Computed values

Q: What does r²SCAN give for bismuth tungsten oxide (P4_2/mnm, #136)?
A: The NN W–O separation is 1.92 angstrom and the NN Bi–O separation is 2.29 angstrom.

Q: What does r²SCAN give for Ba4Bi3O10 (I4/mmm)?
A: The shear modulus is 55.1 GPa, the elastic modulus (E) is 141 GPa, the Poisson's ratio ν is 0.28, the calculated density is 7.51 g/cm^3, the bulk modulus is 109 GPa and the universal elastic anisotropy index is 0.22.

Q: What does r2SCAN+rVV10 give for MgAl2SiN4 (Cmc2_1, #36)?
A: The total magnetic moment per atom is 0.00 Bohr magnetons per atom.

Q: What does r2SCAN+rVV10 give for AuInZrTe3 (Cmcm)?
A: The optical absorption per unit volume of a small spherical particle in water between 400 and 700 nm is 12 μm²/μm³ and the optical absorption per unit volume of a small spherical particle in water between 700 and 1350 nm is 2.8 μm²/μm³.

Q: What does r2SCAN+rVV10 give for C8H24Cl2N2O (C2/c, #15)?
A: The formation enthalpy is -0.38 eV/atom.

Q: What does HSE give for SrTcO3 (strontium technetium oxide) (Pnma, #62)?
A: The total magnetic moment per atom is 0.00 Bohr magnetons per atom.

Q: What does r²SCAN give for SmRh2Ge2 (samarium rhodium germanide) (I4/mmm, #139)?
A: The L* is 74, the CIE a* is 3, the color parameter b* is 5 and the chroma C* is 6.

Task: estimate the r²SCAN result for BaSrCl2F2 (P4mm, #99).
Answer: Ba 5p orbital occupancy per atom 6.0, occupied Ba 5p band centre relative to the VBM -9.67 eV, Cl 3p orbital occupancy per atom 5.8, occupied Cl 3p band centre relative to the VBM -0.75 eV, F 2p orbital occupancy per atom 5.8 and occupied F 2p band centre relative to the VBM -2.34 eV

Q: What does r2SCAN + SOC give for BTe (R-3m)?
A: The Seebeck coefficient at zero doping and 900 K with 1/τ(E) ∝ DOS(E) is 427 μV/K.

Q: What does r²SCAN give for CuGa3As2Se2 (P-4m2, #115)?
A: The As quadrupolar coupling constant CQ (absolute value) is 4.60 MHz, the maximum arsenic nuclear quadrupole resonance (NQR) frequency is 2.60 MHz, the electric field gradient Vzz at Se is -19.2 ×10²¹ V/m² and the EFG asymmetry parameter η at the Se site is 0.78.

Task: estimate the r²SCAN result for La2YbRhO6 (P21/c).
Answer: total magnetic moment per atom 0.10 Bohr magnetons per atom

Task: estimate the r²SCAN result for intermetallic La2ScZn3 (P6_3/mmc, #194).
Answer: luminous transmittance T_lum for a 10 nm thin film 21 %, width of the hyperbolic region 0.00 eV and average interband contribution to Im(ε) in the 800–2500 nm range 55